Simulation summary

rhombohedral In₂Al₃AsBi₄ [No. 160]
functional: DFT (PBEsol)
lowest optical phonon at the zone centre (negative if imaginary): 20.57 cm⁻¹

cubic IrHf₂Mg [No. 225]
functional: DFT (PBEsol)
lowest optical phonon at the zone centre (negative if imaginary): 75.06 cm⁻¹

rhombohedral Sn₄CuPd₂ [No. 166], -1.6% biaxial strain in the (10-10) plane
functional: DFT (PBEsol)
lowest optical phonon at the zone centre (negative if imaginary): 52.45 cm⁻¹

SrMgZnAl [F-43m], at 1.5 GPa
functional: HISS+SOC
lowest optical phonon at the zone centre (negative if imaginary): 109.3 cm⁻¹

orthorhombic SnCGeSi₅ [No. 25]
functional: PET-MAD-S 1.6 (machine-learned potential)
lowest optical phonon at the zone centre (negative if imaginary): 81.81 cm⁻¹

tetragonal Ag₂LiSbS₄ [No. 82], -0.5% uniaxial strain along [110]
functional: DFT (PBEsol)
lowest optical phonon at the zone centre (negative if imaginary): 27.51 cm⁻¹

HgZn2Te3 [Imm2]
functional: GAM
lowest optical phonon at the zone centre (negative if imaginary): 29.18 cm⁻¹

HfWSi [Fmmm]
functional: PET-OMat-S (machine-learned potential)
lowest optical phonon at the zone centre (negative if imaginary): 102.0 cm⁻¹

AuNiSb [F-43m]
functional: MACE-MPA-0 (machine-learned potential)
lowest optical phonon at the zone centre (negative if imaginary): 93.29 cm⁻¹

rhombohedral Lu₂N [No. 166]
functional: PET-OMat-S (machine-learned potential)
lowest optical phonon at the zone centre (negative if imaginary): 95.20 cm⁻¹

orthorhombic Sn₇C [No. 25], +0.75% uniaxial strain along [001]
functional: r2SCAN meta-GGA
lowest optical phonon at the zone centre (negative if imaginary): 37.57 cm⁻¹

YScAg4 [C2/m], +0.5% biaxial strain in the (010) plane
functional: SevenNet-0 (machine-learned potential)
lowest optical phonon at the zone centre (negative if imaginary): 68.77 cm⁻¹

cubic Ir₇Ti [No. 225], +2% biaxial strain in the (001) plane
functional: r2SCAN meta-GGA
lowest optical phonon at the zone centre (negative if imaginary): 92.11 cm⁻¹

tetragonal ZnRh₂Si [No. 123]
functional: HSE06 hybrid DFT
lowest optical phonon at the zone centre (negative if imaginary): 88.10 cm⁻¹

rhombohedral PbZnF₆ [No. 148]
functional: AM05
lowest optical phonon at the zone centre (negative if imaginary): 98.20 cm⁻¹

cuprite (Cu₂O), +4.5% shear strain between [110] and [001]
functional: DFT-LDA
lowest optical phonon at the zone centre (negative if imaginary): 50.76 cm⁻¹

ZrAs2O6F2 [P-3m1], at 4 GPa
functional: rVV10
lowest optical phonon at the zone centre (negative if imaginary): 62.07 cm⁻¹

orthorhombic Mn₅SbAs₄ [No. 71]
functional: r2SCAN meta-GGA
lowest optical phonon at the zone centre (negative if imaginary): 53.84 cm⁻¹

WSnS2Se2 [P-3m1], on the lattice of VSnS2Se2
functional: rVV10
lowest optical phonon at the zone centre (negative if imaginary): 29.68 cm⁻¹

tetragonal Zr₂CuAs₃ [No. 115]
functional: N12
lowest optical phonon at the zone centre (negative if imaginary): 72.13 cm⁻¹

trigonal GeZr₂C₃ [No. 156]
functional: r2SCAN meta-GGA
lowest optical phonon at the zone centre (negative if imaginary): 43.99 cm⁻¹

tetragonal Ni₂VSi₂ [No. 127]
functional: PET-OMat-S (machine-learned potential)
lowest optical phonon at the zone centre (negative if imaginary): 119.6 cm⁻¹

cubic Ru₃Pt [No. 221]
functional: DFT (PBEsol)
lowest optical phonon at the zone centre (negative if imaginary): 135.7 cm⁻¹

cubic AlCoMn₂ [No. 216], -3% biaxial strain in the (110) plane
functional: DFT (PBEsol)
remark: doubtful
lowest optical phonon at the zone centre (negative if imaginary): 256.0 cm⁻¹

layered NbLiO₂, +2% biaxial strain in the (10-10) plane
functional: HSE06 hybrid DFT
lowest optical phonon at the zone centre (negative if imaginary): 57.25 cm⁻¹

monoclinic ZrS₃ [No. 11], -1.5% uniaxial strain along [010]
functional: GFN1-xTB (tight binding)
remark: doubtful: it relaxed to a cell whose proportions differ from the given one's by over 8%
lowest optical phonon at the zone centre (negative if imaginary): 78.44 cm⁻¹

monoclinic GaAlTe₃ [No. 9], -1% biaxial strain in the (100) plane
functional: PET-OMat-S (machine-learned potential)
lowest optical phonon at the zone centre (negative if imaginary): 35.47 cm⁻¹

orthorhombic TiW₂ [No. 63]
functional: MACE-MPA-0 (machine-learned potential)
lowest optical phonon at the zone centre (negative if imaginary): 111.0 cm⁻¹

Mn3Co4Si [P4/mmm]
functional: SevenNet-l3i5 (machine-learned potential)
remark: doubtful: it relaxed to a cell whose proportions differ from the given one's by over 8%
lowest optical phonon at the zone centre (negative if imaginary): 142.8 cm⁻¹

In6AlSb7 [R3m]
functional: DFT (PBEsol)
lowest optical phonon at the zone centre (negative if imaginary): 20.13 cm⁻¹
mean lattice thermal conductivity at 300 K: 8.793 W/(m K)
lattice thermal conductivity across the c axis at 300 K: 9.451 W/(m K)
lattice thermal conductivity along the c axis at 300 K: 7.478 W/(m K)
mean lattice thermal conductivity at 300 K with a single isotope of each element: 8.843 W/(m K)

BaCuScSe3 [P21/m]
functional: r2SCAN meta-GGA
lowest optical phonon at the zone centre (negative if imaginary): 49.52 cm⁻¹
mean lattice thermal conductivity at 300 K: 1.846 W/(m K)
mean lattice thermal conductivity at 300 K with a single isotope of each element: 1.856 W/(m K)

monoclinic Ga₂IrSr₂ [No. 12]
functional: PET-OMat-S (machine-learned potential)
lowest optical phonon at the zone centre (negative if imaginary): 48.11 cm⁻¹